First-principles data

r2SCAN meta-GGA gives Ca4P2ClI in R-3m a unit-cell volume (hexagonal axes, 24 atoms) of 661.8 Å³. r²SCAN+D3(BJ) gives CCl3F3Ge in C2/m a unit-cell volume (Z = 4) of 693.4 Å³ and a volume per atom of 21.67 Å³. DFT (PBEsol) predicts that Mg2PbSiSb4 in I-4 has a unit-cell volume (16 atoms) of 524.9 Å³. DFT-LDA predicts that Hf2SiO in R-3m has a unit-cell volume (hexagonal axes, Z = 3) of 174.3 Å³.